Computed values

AcCl₃ in P6₃/m, hexagonal, Hf atom occupying an Ac lattice site (Hf_Ac), under the most favorable growth conditions for the defect; r2SCAN+rVV10 with HSE06 band edges (remark: further charges may be stable); formation energy with Fermi level in mid gap: 1.19 eV
Ca₁₁Al₁₄O₃₂ in C2, monoclinic, native O interstitial (Oᵢ), under the most favorable growth conditions for the defect; r2SCAN with HSE06 band edges; formation energy with Fermi level in mid gap: 1.47 eV
ordered In₀.₅Ga₁.₅O₃ in P1̄, triclinic, Mg atom occupying a Ga lattice site (Mg_Ga), Wyckoff 2i, x = 0.42, y = 0.69, z = 0.82, growth conditions giving the defect its lowest formation energy; r2SCAN with HSE06 band edges; formation energy with Fermi level in mid gap: 1.22 eV
Cu₂CdGeSe₂S₂ in Fmm2, orthorhombic, Li atom occupying a Cd lattice site (Li_Cd), under the most favorable growth conditions for the defect; r2SCAN with HSE06 band edges; formation energy with Fermi level in mid gap: 0.10 eV